Formula & Space group & System & Method & Result & experiment \\
\hline
Li$_2$Lu$_2$Y$_4$N$_7$ & R$\bar{3}$m & - & a learned potential, harmonic, on a structure that the potential relaxed and DFT didn't & MLIP ratio of the top to the bottom of the first phonon gap (1 if gapless) 1; vibrational zero-point energy calculated with a machine learning force field 59.1 meV atom⁻¹; vibrational contribution to the entropy at T = 298 K (ML potential) 302 J/(mol K) & - \\
Ce3Al & P21/m & - & DFT (r2SCAN) & energy above the convex hull 11 meV atom⁻¹; crystal binding energy relative to isolated atoms 4.10 eV per atom; electronic density of states at the Fermi level N(E$_F$) 1.78 per eV per atom; bare electronic specific heat coefficient γ 16.76 mJ/(mol K²); mass density 7.04 g cm⁻³ & Ce3Al (hexagonal, P63/mmc): density = 6.342 g/cm³ (X-ray density); Ce3Al (α, Ni3Sn type, P63/mmc): Sommerfeld coefficient = 255.2 mJ/(mol K²) (high-temperature value, above magnetic order, specific heat) \\
Ru$_2$Co$_4$PtGeSi$_4$ & I4mm & - & PBEsol+DMFT & linear specific heat coefficient γ 44.35 mJ/(mol K²) & - \\
ZrIrSi & Pnma & - & DFT-PBEsol & wavenumber of the lowest-lying optical phonon at the Brillouin zone centre (negative if imaginary) 100.6 cm⁻¹; average linear thermal expansion coefficient at 300 K 6.850 ppm/°C; Grüneisen coefficient at a temperature of 300 K 1.873; Cp (300 K) 69.24 J/(mol K); S at 298.15 K 87.03 J/(mol K) & - \\
B2 TiRu & - & -1% uniaxial strain along [111] & PBEsol+DMFT & linear specific heat coefficient γ 1.316 mJ/(mol K²) & - \\
Ir2NbAl & P4/mmm & - & DFT (r2SCAN) & energy above the convex hull 0.0 meV atom⁻¹; crystal binding energy relative to isolated atoms 6.94 eV per atom; electronic density of states at the Fermi level N(E$_F$) 0.42 per eV per atom; bare electronic specific heat coefficient γ 3.96 mJ/(mol K²); mass density 14.3 g cm⁻³; formation enthalpy with spin-orbit coupling -0.856 eV per atom & - \\
YZn$_2$Ga & Amm2 & - & DFT (r2SCAN) & energy above the convex hull 53 meV atom⁻¹; crystal binding energy relative to isolated atoms 2.97 eV per atom; electronic density of states at the Fermi level N(E$_F$) 0.31 per eV per atom; bare electronic specific heat coefficient γ 2.92 mJ/(mol K²); mass density 6.61 g cm⁻³ & - \\
(0001)-oriented Ba$_3$MnN$_3$ surface & P6$_3$/m & 5.4 Å film & PBEsol+DMFT & linear specific heat coefficient γ 29.848 mJ/(mol K²) & - \\
(010)-oriented CoCu$_2$Al surface & C2/m & 5.4 Å film & PBEsol+DMFT & linear specific heat coefficient γ 51.00 mJ/(mol K²) & - \\
langasite (La3Ga5SiO14) & P3 & - & DFT (r2SCAN) & lattice vibrational entropy at 50 K 41 J/(mol K); lattice vibrational entropy at 100 K 136 J/(mol K); lattice vibrational entropy at 200 K 324 J/(mol K); lattice vibrational entropy at 298 K 481 J/(mol K); lattice vibrational entropy at 600 K 821 J/(mol K); lattice vibrational entropy at 1000 K 1099 J/(mol K) & - \\
GaSn$_2$Bi & R3m & - & r²SCAN+rVV10 & energy above the convex hull 128 meV atom⁻¹; crystal binding energy relative to isolated atoms 3.00 eV per atom; electronic density of states at the Fermi level N(E$_F$) 0.43 per eV per atom; bare electronic specific heat coefficient γ 4.08 mJ/(mol K²); mass density 7.81 g cm⁻³; formation enthalpy with spin-orbit coupling 0.130 eV per atom & - \\
BaAg$_2$Al$_2$ & P4/nmm & - & DFT (r2SCAN) & energy above the convex hull 94 meV atom⁻¹; crystal binding energy relative to isolated atoms 3.20 eV per atom; electronic density of states at the Fermi level N(E$_F$) 0.59 per eV per atom; bare electronic specific heat coefficient γ 6.95 mJ/(mol K²); mass density 5.69 g cm⁻³ & - \\